{"formula": "monoclinic InLiKCl5", "sg": "C2/c", "xc": "r2SCAN+rVV10", "electric field gradient (EFG) V_zz at potassium nuclei [×10²¹ V/m²]": 2.24, "asymmetry parameter of the electric field gradient at K": 0.54, "unsigned quadrupole coupling constant (QCC) of K [MHz]": 3.26, "highest NQR transition frequency for K [MHz]": 1.71, "electric field gradient (EFG) V_zz at lithium nuclei [×10²¹ V/m²]": 0.039, "asymmetry parameter of the electric field gradient at Li": 0.35}
{"formula": "orthorhombic BiAgSr", "sg": "Pnma", "xc": "r2SCAN+rVV10", "electric field gradient (EFG) V_zz at bismuth nuclei [×10²¹ V/m²]": -27.5, "asymmetry parameter of the electric field gradient at Bi": 0.33, "unsigned quadrupole coupling constant (QCC) of Bi [MHz]": 281, "highest NQR transition frequency for Bi [MHz]": 46.4}